{"formula": "a-Ti0.5Al0.2Te0.3O1.9", "xc": "r2SCAN+rVV10", "remark": "a learned potential made the glass; this method failed its lab check; its conductivities tend to be low", "Allen-Feldman thermal conductivity (100 K) [W/(m K)]": 0.396, "Allen-Feldman thermal conductivity (150 K) [W/(m K)]": 0.564, "Allen-Feldman thermal conductivity (200 K) [W/(m K)]": 0.688, "Allen-Feldman thermal conductivity (250 K) [W/(m K)]": 0.778, "Allen-Feldman thermal conductivity (400 K) [W/(m K)]": 0.930, "Allen-Feldman thermal conductivity (500 K) [W/(m K)]": 0.979}